Computed values

| crystal | space group | method | result |
|---|---|---|---|
| Ba$_{3}$Hf$_{3}$AsP$_{5}$ | Cm, No. 8 | HISS | cell volume V 595.8 Å³; number of formula units Z 2; volume per atom 24.82 Å³ |
| Sc$_{3}$Ta$_{2}$N$_{5}$O$_{2}$ | I4/mmm, No. 139 | GGA-PBEsol | unit cell volume (Z = 2) 297.2 Å³ |
| AgBiS$_{2}$ | C2/c, No. 15 | r²SCAN | cell volume 373.9 Å³; number of formula units Z 4 |
| Mg$_{3}$IrO$_{5}$ | Pmmm, No. 47 | r²SCAN | cell volume 95.13 Å³; number of formula units Z 1 |
| KTlIn2F4 | Pm | PET-MAD-S 1.6 (machine-learned potential) | unit cell volume (8 atoms) 156.3 Å³; volume per atom 19.54 Å³ |
| TlPr2MnTe5 | Pbam | r²SCAN | unit cell volume (Z = 4) 1205 Å³ |
| α-Zn$_{2}$V$_{2}$O$_{7}$ | - | PET-OMAD-S (machine-learned potential) | unit cell volume 585.6 Å³; number of atoms in the cell 44 |
| Mg2Mn3O8 | P63mc | r2SCAN0 | conventional cell volume 258.4 Å³; number of atoms in the cell 26 |
| LaAuGe | P6$_{3}$mc, No. 186 | GGA-PBEsol | volume of the unit cell (Z = 2) 137.8 Å³ |
| FrRb11(OCN)12 | C2 | r2SCANh | unit cell volume (Z = 2) 1777 Å³ |
| (C$_{2}$H$_{6}$SBr)$_{2}$(TeBr$_{6}$) | P$\bar{1}$, No. 2 | r2SCAN+D4 | volume of the conventional unit cell (Z = 1) 507.3 Å³ |
| PbB2ZrS3O3 | P1 | r²SCAN | unit cell volume 173.2 Å³; number of formula units Z 1 |